DFT results

| formula | space group | theory | 400–700 nm absorption cross section per volume of a sphere in water in the small-particle limit [μm²/μm³] | 700–1350 nm absorption cross section per volume of a sphere in water in the small-particle limit [μm²/μm³] |
|---|---|---|---|---|
| SrNi2Ga2 | Fddd, #70 | r2SCAN | 28 | 6.2 |
| Au2AgGe | Fm-3m | r2SCAN | 11 | 3.8 |
| Mg4Cu3Au | P4/mmm | r2SCAN | 11 | 2.4 |
| ZrPt8Al2 | Immm, #71 | r2SCAN | 13 | 4.3 |
| FeRh2Zn | Fm-3m | r2SCAN | 9.7 | 3.5 |
| barium boride (BaB6) | Pm-3m, #221 | r2SCAN | 5.4 | 0.12 |
| Ba2AgZn | P4/mmm, #123 | r2SCAN | 30 | 11 |
| Ba3InSn8 | P3m1, #156 | r2SCAN | 13 | 3.1 |
| Sr2Pd4Ge3Sb | P-4m2, #115 | r2SCAN | 34 | 4.4 |
| Sc3Sn | P63/mmc, #194 | r2SCAN | 18 | 6.5 |
| La2PdSi | Amm2 | r2SCAN | 19 | 5.5 |
| Mn2Ni3Zn | P4/mmm, #123 | r2SCAN | 19 | 7.2 |
| Co4AlS8 | F-43m, #216 | r2SCAN | 15 | 2.4 |
| LaSc2Zr | Pmmm, #47 | r2SCAN | 17 | 4.8 |
| Zr3Pd | Pm-3n | r2SCAN | 17 | 3.4 |
| Mg4IrGa | I4/mcm | r2SCAN | 23 | 4.4 |
| Y2ZrIn | P4/mmm, #123 | r2SCAN | 15 | 6.3 |
| Ba2Pt3AgGa4 | P-4m2 | r2SCAN | 26 | 5.5 |
| Nb2Pd9Pt | P4/mmm, #123 | r2SCAN | 9.1 | 2.6 |
| Mg4NiSn | Immm, #71 | r2SCAN | 10 | 2.8 |
| Y8Si3PTe4 | R-3m, #166 | r2SCAN+rVV10 | 14 | 4.7 |
| Ca2RhPd3As4 | P-4m2, #115 | r2SCAN | 28 | 5.4 |
| europium(III) oxyiodide (EuOI) | P4/nmm, #129 | r2SCAN+rVV10 | 2.2 | 6.3 |
| LaNi3Ir2 | Cmmm, #65 | r2SCAN | 13 | 3.4 |
| FeCo3 | I4/mmm, #139 | r2SCAN | 15 | 4.3 |
| Ni | Fm-3m | r2SCAN | 13 | 3.5 |
| Sc4CuAgGa2 | R-3m | r2SCAN | 17 | 7.2 |
| La2Ni4RhSi3 | P-4m2, #115 | r2SCAN | 19 | 6.0 |
| Zn3GaAl12 | P4/mmm, #123 | r2SCAN | 3.1 | 1.1 |
| Ni5PtAl6 | Cmmm, #65 | r2SCAN | 20 | 9.5 |
| MgPd2Ga8 | C2/m | r2SCAN | 9.6 | 2.8 |
| bismuth antimonide (BiSb) | Imm2, #44 | r2SCAN+rVV10 | 5.8 | 1.5 |